Calculations on GaGe<sub>2</sub>Sb (space group I-42d, No. 122) with GGA-PBEsol yield a volume of the unit cell (16 atoms) of 413.9 Å³ and a volume per atom of 25.87 Å³.
With PET-OMat-S (machine-learned potential), we obtain for Al<sub>3</sub>InSb<sub>2</sub>Bi<sub>2</sub> (space group Fmm2, No. 42) a volume of the unit cell of 1066 Å³, a number of formula units Z of 4 and a volume per atom of 33.32 Å³.
Calculations on Fe<sub>2</sub>IrGa (space group F-43m, No. 216) with r²SCAN yield a volume of the unit cell (Z = 4) of 207.4 Å³.
Calculations on Co<sub>4</sub>Zr<sub>2</sub>Si<sub>5</sub> (space group Ibam, No. 72) with GGA-PBE yield a volume of the unit cell of 587.8 Å³ and a number of atoms in the cell of 44.
Calculations on CsMgMn<sub>3</sub>As<sub>3</sub> (space group Pma2, No. 28) with r2SCAN+rVV10 yield a volume of the unit cell (Z = 2) of 384.6 Å³.
Calculations on Cu2PdSn (space group P21/m) with PET-OMAD-S (machine-learned potential) yield a volume of the unit cell of 115.6 Å³ and a number of atoms in the cell of 8.
With r2SCAN+rVV10, we obtain for SnGeS3 (space group P21/c) a volume of the unit cell (Z = 4) of 490.0 Å³ and a volume per atom of 24.50 Å³.
With GGA-PBEsol, we obtain for Sc<sub>4</sub>Pt<sub>2</sub>CuZn (space group R-3m, No. 166) a volume of the unit cell (hexagonal axes, 24 atoms) of 413.3 Å³ and a volume per atom of 17.22 Å³.
Calculations on Ti3NiPt3Bi4 (space group Cm) with HSE yield a volume of the unit cell of 477.6 Å³, a number of atoms in the cell of 22 and a volume per atom of 21.71 Å³.
With rVV10, we obtain for C<sub>2</sub>H<sub>6</sub>Cd (space group P2<sub>1</sub>/c, No. 14) a volume of the unit cell (Z = 4) of 373.3 Å³ and a volume per atom of 10.37 Å³.
Calculations on InGa<sub>5</sub>P<sub>6</sub> (space group Pmm2, No. 25) with r²SCAN yield a volume of the unit cell (Z = 1) of 253.2 Å³.
With EAM (force field), we obtain for WMoPt<sub>2</sub> (space group Cmmm, No. 65) a volume of the unit cell of 129.9 Å³, a number of formula units Z of 2 and a volume per atom of 16.24 Å³.
Calculations on Cs<sub>2</sub>Mo<sub>6</sub>O<sub>19</sub> (space group Fm-3m, No. 225) with r2SCAN+U yield a volume of the unit cell (Z = 4) of 1851 Å³.
Calculations on SnCuGe (space group F-43m) with r²SCAN yield a volume of the unit cell of 234.4 Å³ and a number of formula units Z of 4.
With GGA-PBEsol, we obtain for NbCo<sub>4</sub>Ge<sub>5</sub> (space group P4/mmm, No. 123) a volume of the unit cell of 128.1 Å³, a number of formula units Z of 1 and a volume per atom of 12.81 Å³.
Calculations on Mg<sub>3</sub>Sc<sub>6</sub>Hf<sub>2</sub>Ti (space group Cmmm, No. 65) with PET-MAD-S 1.6 (machine-learned potential) yield a volume of the unit cell (Z = 2) of 556.5 Å³ and a volume per atom of 23.19 Å³.
Calculations on CoCl<sub>2</sub> (space group Pa-3, No. 205) with GGA-PBE yield a volume of the unit cell of 221.5 Å³, a number of formula units Z of 4 and a volume per atom of 18.46 Å³.
Calculations on YbHgSn (space group P6<sub>3</sub>mc, No. 186) with MACE-MPA-0 (machine-learned potential) yield a volume of the unit cell (6 atoms) of 155.1 Å³.
Calculations on MgCoGeO<sub>4</sub> (space group Pnma, No. 62) with PBE+U yield a volume of the unit cell of 316.4 Å³ and a number of formula units Z of 4.
With r²SCAN, we obtain for MgAl<sub>2</sub>SiO<sub>6</sub> (space group R-3, No. 148) a volume of the unit cell (hexagonal axes) of 266.5 Å³ and a number of formula units Z of 3.
Calculations on Ti<sub>2</sub>FeCo<sub>3</sub> (space group R-3m, No. 166) with r²SCAN yield a volume of the unit cell (hexagonal axes, Z = 3) of 228.6 Å³.
With LDA, we obtain for TiNiAgAl (space group F-43m, No. 216) a volume of the unit cell (16 atoms) of 218.2 Å³.
Calculations on TiCu (space group P3m1, No. 156) with GGA-PBE yield a volume of the unit cell of 88.38 Å³ and a number of formula units Z of 3.
With HSEsol, we obtain for PbCu<sub>16</sub>Zn<sub>8</sub>Si<sub>7</sub>Te<sub>32</sub> (space group P-42m, No. 111) a volume of the unit cell of 1696 Å³ and a number of formula units Z of 1.
Calculations on PdPt<sub>5</sub>AlIn (space group Immm, No. 71) with r2SCAN+D3(BJ) yield a volume of the unit cell of 243.1 Å³, a number of atoms in the cell of 16 and a volume per atom of 15.20 Å³.
Calculations on HfZr3O8 (space group P1) with r²SCAN yield a volume of the unit cell of 135.6 Å³ and a number of atoms in the cell of 12.
Calculations on HfZrPd<sub>2</sub>Au<sub>2</sub>In<sub>2</sub> (space group P-4m2, No. 115) with r²SCAN yield a volume of the unit cell of 147.5 Å³ and a number of formula units Z of 1.
With GGA-PBEsol, we obtain for orthorhombic CaTiO3 (space group Pnma) a volume of the unit cell (20 atoms) of 221.1 Å³.
Calculations on SiC (space group Pmm2) with r²SCAN yield a volume of the unit cell of 84.99 Å³ and a number of atoms in the cell of 8.
Calculations on AuGaSe<sub>2</sub> (space group I-42d, No. 122) with r2SCAN+rVV10 yield a volume of the unit cell of 386.7 Å³, a number of formula units Z of 4 and a volume per atom of 24.17 Å³.
With rev-vdW-DF2, we obtain for TaS<sub>5</sub> (space group Cmcm, No. 63) a volume of the unit cell of 502.3 Å³ and a number of atoms in the cell of 24.
With PBE+D3(BJ), we obtain for SnPtS4 (space group P2/m) a volume of the unit cell of 119.9 Å³ and a number of atoms in the cell of 6.